{"formula": "Mn2(AsO4)(OH)", "sg": "Pnnm", "xc": "r2SCAN+U", "electrons per atom (filled shells, Mn 3d)": 5.2, "band centre from the valence band top (filled shells, Mn 3d) [eV]": -2.39, "electrons per atom (filled shells, H 1s)": 0.3, "band centre from the valence band top (filled shells, H 1s) [eV]": -6.95, "electrons per atom (filled shells, As 4s)": 0.5, "band centre from the valence band top (filled shells, As 4s) [eV]": -9.99}
{"formula": "rhombohedral AsTe3", "sg": "R-3m", "xc": "r2SCAN+rVV10", "electrons per atom (filled shells, As 4s)": 1.9, "band centre from the Fermi level (filled shells, As 4s) [eV]": -10.78, "electrons per atom (filled shells, As 4p)": 3.3, "band centre from the Fermi level (filled shells, As 4p) [eV]": -3.57, "electrons per atom (filled shells, Te 5s)": 1.9, "band centre from the Fermi level (filled shells, Te 5s) [eV]": -11.60}
{"formula": "rhombohedral In15SnO24", "sg": "R-3", "xc": "r2SCAN meta-GGA", "electrons per atom (filled shells, In 5s)": 0.6, "band centre from the Fermi level (filled shells, In 5s) [eV]": -7.55, "electrons per atom (filled shells, In 5p)": 0.7, "band centre from the Fermi level (filled shells, In 5p) [eV]": -5.83, "electrons per atom (filled shells, Sn 5s)": 0.7, "band centre from the Fermi level (filled shells, Sn 5s) [eV]": -9.26}
{"formula": "orthorhombic TiNbAuZn", "sg": "Pmmm", "xc": "r2SCAN meta-GGA", "electrons per atom (filled shells, Ti 3d)": 2.9, "band centre from the Fermi level (filled shells, Ti 3d) [eV]": -1.57, "electrons per atom (filled shells, Nb 4d)": 4.7, "band centre from the Fermi level (filled shells, Nb 4d) [eV]": -1.79, "electrons per atom (filled shells, Au 5d)": 9.5, "band centre from the Fermi level (filled shells, Au 5d) [eV]": -5.37}
{"formula": "SrVMoO6", "sg": "P1", "xc": "r2SCAN+U", "electrons per atom (filled shells, V 3d)": 2.9, "band centre from the valence band top (filled shells, V 3d) [eV]": -3.66, "electrons per atom (filled shells, Mo 4d)": 3.2, "band centre from the valence band top (filled shells, Mo 4d) [eV]": -5.91, "electrons per atom (filled shells, O 2p)": 4.9, "band centre from the valence band top (filled shells, O 2p) [eV]": -3.90}
{"formula": "tetragonal Cs2TlAg3Cl6", "sg": "P4/mmm", "xc": "r2SCAN+rVV10", "electrons per atom (filled shells, Cs 5p)": 6.0, "band centre from the valence band top (filled shells, Cs 5p) [eV]": -8.53, "electrons per atom (filled shells, Tl 6s)": 2.0, "band centre from the valence band top (filled shells, Tl 6s) [eV]": -4.20, "electrons per atom (filled shells, Tl 6p)": 0.8, "electrons per atom (filled shells, Ag 4d)": 9.8}
{"formula": "orthorhombic ScGa2", "sg": "Imma", "xc": "r2SCAN meta-GGA", "electrons per atom (filled shells, Sc 3d)": 1.9, "band centre from the Fermi level (filled shells, Sc 3d) [eV]": -1.66, "electrons per atom (filled shells, Ga 4s)": 1.0, "band centre from the Fermi level (filled shells, Ga 4s) [eV]": -7.06, "electrons per atom (filled shells, Ga 4p)": 2.3, "band centre from the Fermi level (filled shells, Ga 4p) [eV]": -3.46}
{"formula": "orthorhombic NiRh14Ir", "sg": "Amm2", "xc": "r2SCAN meta-GGA", "electrons per atom (filled shells, Ni 3d)": 8.7, "band centre from the Fermi level (filled shells, Ni 3d) [eV]": -2.20, "electrons per atom (filled shells, Rh 4d)": 8.1, "band centre from the Fermi level (filled shells, Rh 4d) [eV]": -3.16, "electrons per atom (filled shells, Ir 5d)": 7.8, "band centre from the Fermi level (filled shells, Ir 5d) [eV]": -3.66}